the study of a defect (r2SCAN, along one configuration coordinate) predicts that Mn_Pt in cubic Pt3Sb4Zr3 (I-43d) has a FWHM of the defect emission band at 300 K of 0.17 eV.